First-principles data

* NiP₃O₉ (P1̄, no. 2): HSE06 max abs(m) in Ni atomic spheres 1.81 μB, max abs(m) in O atomic spheres 0.43 μB
* Li₈ScO₆ (R3̄, no. 148): HSE06 max abs(m) in O atomic spheres 0.16 μB
* Zn₂V₃O₈ (R3̄m, no. 166): HSE06 max abs(m) in V atomic spheres 0.82 μB
* Na₃Cu₂SbO₆ (C2/m, no. 12): HSE06 max abs(m) in Cu atomic spheres 0.74 μB, max abs(m) in O atomic spheres 0.13 μB
* Ca4Mn2O7 (Cmce): HSE06 max abs(m) in Mn atomic spheres 3.08 μB
* LiAg₄F₇ (P1, no. 1): HSE06 max abs(m) in Ag atomic spheres 0.57 μB, max abs(m) in F atomic spheres 0.12 μB
* K4Co(PO4)2 (C2/m): HSE06 max abs(m) in Co atomic spheres 2.65 μB
* BaBe₂MnF₈ (C2/m, no. 12): HSE06 max abs(m) in Mn atomic spheres 4.22 μB
* Sr5Ca3Mn7TiO24 (Cm): HSE06 max abs(m) in Mn atomic spheres 2.55 μB
* Ag₂Ni₂PtO₆ (C2/m, no. 12): HSE06 max abs(m) in Ni atomic spheres 1.44 μB, max abs(m) in Ag atomic spheres 0.18 μB, max abs(m) in O atomic spheres 0.10 μB
* Li₄CrVO₆ (C2, no. 5): HSE06 max abs(m) in Cr atomic spheres 2.41 μB
* FePtO₂ (R3̄m, no. 166): HSE06 max abs(m) in Fe atomic spheres 3.99 μB
* NpO2Cl2 (Pnma): HSE06 max abs(m) in Np atomic spheres 0.79 μB
* Cu₂HgF₄ (C2/c, no. 15): HSE06 max abs(m) in Cu atomic spheres 0.74 μB
* CsRbCo₂Br₈ (P1̄, no. 2): HSE06 max abs(m) in Co atomic spheres 2.87 μB, max abs(m) in Br atomic spheres 0.16 μB
* C12H8CuN10 (P21/c): HSE06 max abs(m) in Cu atomic spheres 0.76 μB
* NiGaTeO6 (P-31c): HSE06 max abs(m) in Ni atomic spheres 1.78 μB, max abs(m) in O atomic spheres 0.42 μB
* Rb₂NaCu₂F₇ (I4/mmm, no. 139): HSE06 max abs(m) in Cu atomic spheres 0.83 μB
* MgMnO(AsO₄) (P2₁2₁2₁, no. 19): HSE06 max abs(m) in Mn atomic spheres 3.30 μB
* Cs₂LiCeCl₆ (Fm3̄m, no. 225): HSE06 max abs(m) in Ce atomic spheres 0.98 μB
* PdF5 (C2/c): HSE06 max abs(m) in Pd atomic spheres 0.37 μB, max abs(m) in F atomic spheres 0.15 μB
* Cs₃Na₂LaF₉ (P3̄m1, no. 164): HSE06 max abs(m) in F atomic spheres 0.34 μB
* Nb₃P₆TeO₂₄ (R3, no. 146): HSE06 max abs(m) in Nb atomic spheres 0.49 μB
* BaFe(SeO₄)₂ (P1̄, no. 2): HSE06 max abs(m) in Fe atomic spheres 3.52 μB
* Rb2NaFeO4 (C2): HSE06 max abs(m) in Fe atomic spheres 2.33 μB, max abs(m) in O atomic spheres 0.14 μB
* Rb₂AcF₆ (Immm, no. 71): HSE06 max abs(m) in F atomic spheres 0.23 μB
* CuAlF₅ (Immm, no. 71): HSE06 max abs(m) in Cu atomic spheres 0.84 μB
* Ag₂MnI₄ (P4̄2m, no. 111): HSE06 max abs(m) in Mn atomic spheres 4.53 μB
* La₃CeO₄Cl₄ (Pmm2, no. 25): HSE06 max abs(m) in Ce atomic spheres 0.94 μB
* Ba₃Fe₂TiO₉ (P3̄m1, no. 164): HSE06 max abs(m) in Fe atomic spheres 4.07 μB, max abs(m) in O atomic spheres 0.12 μB
* NaFe₃(CO₃)₄ (R32, no. 155): HSE06 max abs(m) in Fe atomic spheres 3.72 μB
* Li₂Ni₃AsO₈ (R3̄, no. 148): HSE06 max abs(m) in Ni atomic spheres 0.87 μB